With r²SCAN+rVV10, we obtain for ZnTeI (space group C2/m) an electric field gradient V$_{zz}$ at Zn of 3.52 ×10²¹ V/m², a (V$_{xx}$ − V$_{yy}$)/V$_{zz}$ at the Zn site of 0.70, a magnitude of e²qQ/h at the Zn site of 10.4 MHz, a highest zero-field quadrupole resonance frequency of the Zn nuclei of 2.89 MHz, an electric field gradient V$_{zz}$ at Te of 64.0 ×10²¹ V/m² and a (V$_{xx}$ − V$_{yy}$)/V$_{zz}$ at the Te site of 0.37.
Calculations on CsRbCu2Se2 (space group P21/m) with r²SCAN+rVV10 yield an electric field gradient V$_{zz}$ at Cs of 6.44 ×10²¹ V/m², a (V$_{xx}$ − V$_{yy}$)/V$_{zz}$ at the Cs site of 0.65, a magnitude of e²qQ/h at the Cs site of 0.534 MHz, a highest zero-field quadrupole resonance frequency of the Cs nuclei of 0.109 MHz, an electric field gradient V$_{zz}$ at Rb of 3.11 ×10²¹ V/m² and a (V$_{xx}$ − V$_{yy}$)/V$_{zz}$ at the Rb site of 0.07.
Calculations on NpTlCl$_5$ (space group C2/c) with r²SCAN+U yield an electric field gradient V$_{zz}$ at Tl of -3.49 ×10²¹ V/m² and a (V$_{xx}$ − V$_{yy}$)/V$_{zz}$ at the Tl site of 0.20.
Calculations on Pd$_6$Ba$_2$Sb (space group C2/m) with r²SCAN yield an electric field gradient V$_{zz}$ at Ba of 3.06 ×10²¹ V/m², a (V$_{xx}$ − V$_{yy}$)/V$_{zz}$ at the Ba site of 0.06, a magnitude of e²qQ/h at the Ba site of 17.5 MHz, a highest zero-field quadrupole resonance frequency of the Ba nuclei of 8.74 MHz, an electric field gradient V$_{zz}$ at Sb of -2.23 ×10²¹ V/m² and a (V$_{xx}$ − V$_{yy}$)/V$_{zz}$ at the Sb site of 0.72.
With r²SCAN, we obtain for RuMg$_2$LaSr (space group P4/mmm) an electric field gradient V$_{zz}$ at Sr of -0.11 ×10²¹ V/m², a (V$_{xx}$ − V$_{yy}$)/V$_{zz}$ at the Sr site of 0.00, a magnitude of e²qQ/h at the Sr site of 0.810 MHz, a highest zero-field quadrupole resonance frequency of the Sr nuclei of 0.135 MHz, an electric field gradient V$_{zz}$ at La of 20.4 ×10²¹ V/m² and a (V$_{xx}$ − V$_{yy}$)/V$_{zz}$ at the La site of 0.00.
Calculations on Ga$_3$Pd$_2$Sc$_2$Ge (space group Cm) with r²SCAN yield an electric field gradient V$_{zz}$ at Ge of 4.60 ×10²¹ V/m², a (V$_{xx}$ − V$_{yy}$)/V$_{zz}$ at the Ge site of 0.58, a magnitude of e²qQ/h at the Ge site of 21.8 MHz and a highest zero-field quadrupole resonance frequency of the Ge nuclei of 3.53 MHz.
With r²SCAN+rVV10, we obtain for V$_2$TiS$_6$ (space group C2/m) an electric field gradient V$_{zz}$ at Ti of -2.83 ×10²¹ V/m², a (V$_{xx}$ − V$_{yy}$)/V$_{zz}$ at the Ti site of 0.76, a magnitude of e²qQ/h at the Ti site of 16.9 MHz, a highest zero-field quadrupole resonance frequency of the Ti nuclei of 3.39 MHz, an electric field gradient V$_{zz}$ at V of -4.15 ×10²¹ V/m² and a (V$_{xx}$ − V$_{yy}$)/V$_{zz}$ at the V site of 0.31.
With r²SCAN, we obtain for NbCoRu (space group P63/mmc) an electric field gradient V$_{zz}$ at Nb of 2.74 ×10²¹ V/m², a (V$_{xx}$ − V$_{yy}$)/V$_{zz}$ at the Nb site of 0.00, a magnitude of e²qQ/h at the Nb site of 21.2 MHz, a highest zero-field quadrupole resonance frequency of the Nb nuclei of 3.53 MHz, an electric field gradient V$_{zz}$ at Co of 6.37 ×10²¹ V/m² and a (V$_{xx}$ − V$_{yy}$)/V$_{zz}$ at the Co site of 0.00.
With r²SCAN, we obtain for Sn$_2$Pd$_3$Se$_2$ (space group R$\bar{3}$m) an electric field gradient V$_{zz}$ at Se of 5.33 ×10²¹ V/m² and a (V$_{xx}$ − V$_{yy}$)/V$_{zz}$ at the Se site of 0.00.
Calculations on Al$_2$Au$_8$Cu (space group P$\bar{1}$) with r²SCAN yield an electric field gradient V$_{zz}$ at Cu of 2.52 ×10²¹ V/m², a (V$_{xx}$ − V$_{yy}$)/V$_{zz}$ at the Cu site of 0.19, a magnitude of e²qQ/h at the Cu site of 13.4 MHz, a highest zero-field quadrupole resonance frequency of the Cu nuclei of 6.75 MHz, an electric field gradient V$_{zz}$ at Al of 0.86 ×10²¹ V/m² and a (V$_{xx}$ − V$_{yy}$)/V$_{zz}$ at the Al site of 0.86.
Calculations on BiBaBO$_4$ (space group P2$_1$/m) with r²SCAN yield an electric field gradient V$_{zz}$ at Ba of 6.81 ×10²¹ V/m², a (V$_{xx}$ − V$_{yy}$)/V$_{zz}$ at the Ba site of 0.45, a magnitude of e²qQ/h at the Ba site of 38.9 MHz, a highest zero-field quadrupole resonance frequency of the Ba nuclei of 20.1 MHz, an electric field gradient V$_{zz}$ at Bi of -53.5 ×10²¹ V/m² and a (V$_{xx}$ − V$_{yy}$)/V$_{zz}$ at the Bi site of 0.53.
With r²SCAN, we obtain for Al$_{12}$Rh$_4$Ca$_3$ (space group P6$_3$/mmc) an electric field gradient V$_{zz}$ at Ca of 3.08 ×10²¹ V/m², a (V$_{xx}$ − V$_{yy}$)/V$_{zz}$ at the Ca site of 0.32, a magnitude of e²qQ/h at the Ca site of 3.04 MHz and a highest zero-field quadrupole resonance frequency of the Ca nuclei of 0.645 MHz.
With r²SCAN+rVV10, we obtain for PdRb$_2$Br$_3$Cl (space group Amm2) an electric field gradient V$_{zz}$ at Rb of 1.51 ×10²¹ V/m², a (V$_{xx}$ − V$_{yy}$)/V$_{zz}$ at the Rb site of 0.73, a magnitude of e²qQ/h at the Rb site of 4.87 MHz, a highest zero-field quadrupole resonance frequency of the Rb nuclei of 2.64 MHz, an electric field gradient V$_{zz}$ at Cl of 16.5 ×10²¹ V/m² and a (V$_{xx}$ − V$_{yy}$)/V$_{zz}$ at the Cl site of 0.19.
With r²SCAN, we obtain for In$_2$Zn$_2$Mg$_2$La (space group R$\bar{3}$m) an electric field gradient V$_{zz}$ at La of 1.27 ×10²¹ V/m², a (V$_{xx}$ − V$_{yy}$)/V$_{zz}$ at the La site of 0.00, a magnitude of e²qQ/h at the La site of 6.35 MHz, a highest zero-field quadrupole resonance frequency of the La nuclei of 1.36 MHz, an electric field gradient V$_{zz}$ at Mg of -0.68 ×10²¹ V/m² and a (V$_{xx}$ − V$_{yy}$)/V$_{zz}$ at the Mg site of 0.00.
With r²SCAN, we obtain for Zn$_2$NiHf (space group Cmcm) an electric field gradient V$_{zz}$ at Hf of 13.2 ×10²¹ V/m², a (V$_{xx}$ − V$_{yy}$)/V$_{zz}$ at the Hf site of 0.41, a magnitude of e²qQ/h at the Hf site of 1079 MHz, a highest zero-field quadrupole resonance frequency of the Hf nuclei of 227 MHz, an electric field gradient V$_{zz}$ at Ni of 3.19 ×10²¹ V/m² and a (V$_{xx}$ − V$_{yy}$)/V$_{zz}$ at the Ni site of 0.34.
With r²SCAN, we obtain for RuMgP (space group P$\bar{6}$2m) an electric field gradient V$_{zz}$ at Mg of -0.67 ×10²¹ V/m², a (V$_{xx}$ − V$_{yy}$)/V$_{zz}$ at the Mg site of 0.78, a magnitude of e²qQ/h at the Mg site of 3.21 MHz, a highest zero-field quadrupole resonance frequency of the Mg nuclei of 0.881 MHz, an electric field gradient V$_{zz}$ at Ru of 8.87 ×10²¹ V/m² and a (V$_{xx}$ − V$_{yy}$)/V$_{zz}$ at the Ru site of 0.44.
Calculations on Ba3YPt2O9 (space group P-3m1) with r²SCAN yield an electric field gradient V$_{zz}$ at Y of -0.65 ×10²¹ V/m² and a (V$_{xx}$ − V$_{yy}$)/V$_{zz}$ at the Y site of 0.00.
With r²SCAN, we obtain for HfCr$_3$Cu$_2$S$_8$ (space group Pmna) an electric field gradient V$_{zz}$ at Cu of -0.84 ×10²¹ V/m², a (V$_{xx}$ − V$_{yy}$)/V$_{zz}$ at the Cu site of 0.14, a magnitude of e²qQ/h at the Cu site of 4.48 MHz, a highest zero-field quadrupole resonance frequency of the Cu nuclei of 2.25 MHz, an electric field gradient V$_{zz}$ at Hf of 2.89 ×10²¹ V/m² and a (V$_{xx}$ − V$_{yy}$)/V$_{zz}$ at the Hf site of 0.04.
Calculations on SnPt$_2$Mg$_2$ (space group Immm) with r²SCAN yield an electric field gradient V$_{zz}$ at Mg of -0.92 ×10²¹ V/m², a (V$_{xx}$ − V$_{yy}$)/V$_{zz}$ at the Mg site of 0.73, a magnitude of e²qQ/h at the Mg site of 4.41 MHz, a highest zero-field quadrupole resonance frequency of the Mg nuclei of 1.22 MHz, an electric field gradient V$_{zz}$ at Sn of 30.7 ×10²¹ V/m² and a (V$_{xx}$ − V$_{yy}$)/V$_{zz}$ at the Sn site of 0.55.
With r²SCAN+rVV10, we obtain for La3PaS7 (space group Cmcm) an electric field gradient V$_{zz}$ at Pa of 39.4 ×10²¹ V/m² and a (V$_{xx}$ − V$_{yy}$)/V$_{zz}$ at the Pa site of 0.15.
With r²SCAN, we obtain for RuCs$_3$F$_6$ (space group C2/m) an electric field gradient V$_{zz}$ at Ru of 19.6 ×10²¹ V/m², a (V$_{xx}$ − V$_{yy}$)/V$_{zz}$ at the Ru site of 0.62, a magnitude of e²qQ/h at the Ru site of 218 MHz and a highest zero-field quadrupole resonance frequency of the Ru nuclei of 61.4 MHz.
Calculations on B$_2$TeO$_6$ (space group P2$_1$/c) with r²SCAN yield an electric field gradient V$_{zz}$ at Te of 7.12 ×10²¹ V/m² and a (V$_{xx}$ − V$_{yy}$)/V$_{zz}$ at the Te site of 0.90.
With r²SCAN+U, we obtain for CrOHF (space group P2$_1$2$_1$2$_1$) an electric field gradient V$_{zz}$ at Cr of -4.09 ×10²¹ V/m², a (V$_{xx}$ − V$_{yy}$)/V$_{zz}$ at the Cr site of 0.15, a magnitude of e²qQ/h at the Cr site of 14.8 MHz, a highest zero-field quadrupole resonance frequency of the Cr nuclei of 7.45 MHz, an electric field gradient V$_{zz}$ at O of 7.93 ×10²¹ V/m² and a (V$_{xx}$ − V$_{yy}$)/V$_{zz}$ at the O site of 0.30.
Calculations on La2SeCl2 (space group R-3m) with r²SCAN+rVV10 yield an electric field gradient V$_{zz}$ at Cl of -1.48 ×10²¹ V/m², a (V$_{xx}$ − V$_{yy}$)/V$_{zz}$ at the Cl site of 0.00, a magnitude of e²qQ/h at the Cl site of 2.91 MHz and a highest zero-field quadrupole resonance frequency of the Cl nuclei of 1.46 MHz.
With r²SCAN, we obtain for Ga$_4$IrCa (space group Cmcm) an electric field gradient V$_{zz}$ at Ca of 2.19 ×10²¹ V/m², a (V$_{xx}$ − V$_{yy}$)/V$_{zz}$ at the Ca site of 0.14, a magnitude of e²qQ/h at the Ca site of 2.16 MHz and a highest zero-field quadrupole resonance frequency of the Ca nuclei of 0.463 MHz.
With r²SCAN+rVV10, we obtain for AgSnSi2Te6 (space group C2/c) an electric field gradient V$_{zz}$ at Ag of -12.3 ×10²¹ V/m², a (V$_{xx}$ − V$_{yy}$)/V$_{zz}$ at the Ag site of 0.16, an electric field gradient V$_{zz}$ at Sn of -2.52 ×10²¹ V/m², a (V$_{xx}$ − V$_{yy}$)/V$_{zz}$ at the Sn site of 0.21, an electric field gradient V$_{zz}$ at Si of -0.32 ×10²¹ V/m² and a (V$_{xx}$ − V$_{yy}$)/V$_{zz}$ at the Si site of 0.84.
With r²SCAN, we obtain for Pd$_2$AcLiGe$_2$ (space group P$\bar{3}$m1) an electric field gradient V$_{zz}$ at Li of 0.14 ×10²¹ V/m², a (V$_{xx}$ − V$_{yy}$)/V$_{zz}$ at the Li site of 0.00, a magnitude of e²qQ/h at the Li site of 0.134 MHz, a highest zero-field quadrupole resonance frequency of the Li nuclei of 0.067 MHz, an electric field gradient V$_{zz}$ at Ac of -0.45 ×10²¹ V/m² and a (V$_{xx}$ − V$_{yy}$)/V$_{zz}$ at the Ac site of 0.00.
With r²SCAN, we obtain for ordered Mg$_{0.5}$Zn$_{0.5}$Ag (space group Imm2) an electric field gradient V$_{zz}$ at Mg of 0.52 ×10²¹ V/m², a (V$_{xx}$ − V$_{yy}$)/V$_{zz}$ at the Mg site of 0.03, a magnitude of e²qQ/h at the Mg site of 2.50 MHz, a highest zero-field quadrupole resonance frequency of the Mg nuclei of 0.751 MHz, an electric field gradient V$_{zz}$ at Zn of -0.32 ×10²¹ V/m² and a (V$_{xx}$ − V$_{yy}$)/V$_{zz}$ at the Zn site of 0.10.
Calculations on Ga$_4$Cu$_3$NiCa$_2$ (space group P$\bar{4}$m2) with r²SCAN yield an electric field gradient V$_{zz}$ at Ca of 0.51 ×10²¹ V/m², a (V$_{xx}$ − V$_{yy}$)/V$_{zz}$ at the Ca site of 0.36, a magnitude of e²qQ/h at the Ca site of 0.505 MHz and a highest zero-field quadrupole resonance frequency of the Ca nuclei of 0.107 MHz.
With r²SCAN+rVV10, we obtain for C$_4$H$_4$F$_3$LiO$_6$S (space group P2$_1$/c) an electric field gradient V$_{zz}$ at Li of -0.075 ×10²¹ V/m², a (V$_{xx}$ − V$_{yy}$)/V$_{zz}$ at the Li site of 0.43, a magnitude of e²qQ/h at the Li site of 0.072 MHz, a highest zero-field quadrupole resonance frequency of the Li nuclei of 0.037 MHz, an electric field gradient V$_{zz}$ at S of 0.84 ×10²¹ V/m² and a (V$_{xx}$ − V$_{yy}$)/V$_{zz}$ at the S site of 0.25.
With r²SCAN, we obtain for Hg$_4$MgSc$_2$Li (space group R$\bar{3}$m) an electric field gradient V$_{zz}$ at Li of -0.01 ×10²¹ V/m², an electric field gradient V$_{zz}$ at Sc of 0.09 ×10²¹ V/m², a (V$_{xx}$ − V$_{yy}$)/V$_{zz}$ at the Sc site of 0.00, a magnitude of e²qQ/h at the Sc site of 0.461 MHz, a highest zero-field quadrupole resonance frequency of the Sc nuclei of 0.099 MHz and an electric field gradient V$_{zz}$ at Mg of 0.08 ×10²¹ V/m².
Calculations on C$_{16}$H$_{20}$O (space group P2$_1$) with r²SCAN+rVV10 yield an electric field gradient V$_{zz}$ at O of -15.4 ×10²¹ V/m², a (V$_{xx}$ − V$_{yy}$)/V$_{zz}$ at the O site of 0.97, a magnitude of e²qQ/h at the O site of 9.55 MHz and a highest zero-field quadrupole resonance frequency of the O nuclei of 2.54 MHz.